DFT results

crystal, symmetry, theory, result
rhombohedral Y2GeI2, "R-3m, rhombohedral", r2SCAN+D4, "cell volume (hexagonal axes, Z = 3) 494.3 Å³"
Mg3Ga2O6, R3m, r²SCAN, cell volume (hexagonal axes) 364.8 Å³; number of formula units Z 3
tetragonal Ba3HfTi2O9, "P4/mmm, tetragonal", PBE, cell volume (15 atoms) 204.3 Å³
orthorhombic WCrB, "Pnma, orthorhombic", MACE-MPA-0 (machine-learned potential), cell volume 127.1 Å³; number of atoms in the cell 12
tetragonal InAgTi2O6, "I-42m, tetragonal", r²SCAN, cell volume 221.9 Å³; number of atoms in the cell 20
orthorhombic HfZr3O8, "Amm2, orthorhombic", PBE, cell volume (24 atoms) 275.8 Å³
hexagonal Ge3Si3N8, "P-6, hexagonal", PBEsol, cell volume (14 atoms) 159.1 Å³; volume per atom 11.37 Å³
stannite CZGeS, "I-42m, tetragonal", r2SCAN+rVV10, cell volume (Z = 2) 293.1 Å³
Ho2O2S, P-3m1, r2SCAN+rVV10, cell volume 79.45 Å³; number of formula units Z 1
Bi2GaSbTe6, Cm, rVV10, cell volume 1376 Å³; number of formula units Z 4
rhombohedral Cs2CdGeI6, "R3m, rhombohedral", r²SCAN, cell volume (hexagonal axes) 1288 Å³; number of atoms in the cell 30
L12 Pd3Pt, -, r²SCAN, cell volume 60.13 Å³; number of formula units Z 1; volume per atom 15.03 Å³
monoclinic titanyl fluoride, "P2/m, monoclinic", r²SCAN, cell volume (12 atoms) 166.6 Å³
monoclinic K5AuI3Br, "Cm, monoclinic", PET-OMAD-S (machine-learned potential), cell volume 800.4 Å³; number of formula units Z 2
Sc2PtIn, P4/mmm, r²SCAN, cell volume 80.72 Å³; number of formula units Z 1
K2NiAs2, Cmcm, r²SCAN, cell volume 526.8 Å³; number of atoms in the cell 20
trigonal CdHgZn2S4, "P3m1, trigonal", PBE, cell volume 185.6 Å³; number of formula units Z 1
L1₂-ordered Pt3Ag, -, PET-OMAD-S (machine-learned potential), cell volume 61.00 Å³; number of atoms in the cell 4
rhombohedral Bi2FeGaO6, "R3, rhombohedral", MACE-MPA-0 (machine-learned potential), cell volume (hexagonal axes) 385.6 Å³; number of atoms in the cell 30
ferruccite (NaBF4), Cmcm, rev-vdW-DF2, cell volume 288.2 Å³; number of formula units Z 4
AgBiS2, P4/mmm, PBEsol, cell volume 85.73 Å³; number of formula units Z 1
monoclinic Ca2RuGe2, "C2/m, monoclinic", r²SCAN, cell volume (Z = 4) 432.6 Å³; volume per atom 21.63 Å³
Mg2ZrRh4Ge, P4/mmm, SOGGA, cell volume 117.3 Å³; number of atoms in the cell 8; volume per atom 14.66 Å³
rhombohedral HgZn3S3Te, "R3m, rhombohedral", SevenNet-l3i5 (machine-learned potential), cell volume (hexagonal axes) 565.2 Å³; number of atoms in the cell 24
CoNiAl2, P4/mmm, PBE, cell volume (4 atoms) 47.62 Å³; volume per atom 11.90 Å³
gallium monoarsenide, -, r²SCAN, cell volume 182.0 Å³; number of formula units Z 4
cubic MgHf3O, "Pm-3m, cubic", r2SCAN+rVV10, cell volume 87.65 Å³; number of formula units Z 1
CuIn4, Pm-3m, r²SCAN, cell volume 130.3 Å³; number of atoms in the cell 5
monoclinic Li3MgRh4Zn4, "Cm, monoclinic", PBEsol, cell volume 318.0 Å³; number of formula units Z 2
monoclinic Pd8Au2Al, "C2/m, monoclinic", r²SCAN, cell volume (22 atoms) 334.8 Å³; volume per atom 15.22 Å³
2H-molybdenum(IV) selenide, -, optB86b-vdW, cell volume (Z = 2) 123.1 Å³
tetragonal K2AuBr5, "I4mm, tetragonal", r²SCAN, cell volume (Z = 2) 537.4 Å³; volume per atom 33.59 Å³